Crystal	Symmetry	Theory	Onset of interband transitions [eV]	Opaque-surface solar absorptance α_sol [%]	Luminous transmittance T_lum for a 10 nm thin film [%]	Hyperbolic spectral bandwidth Δ(ħω) [eV]	Average interband dielectric loss factor ε″ over the 800–2500 nm band
trigonal Ba3Bi2MgO9	P-3m1, #164	DFT (r2SCAN)	0.57	84	81	0.00	1.5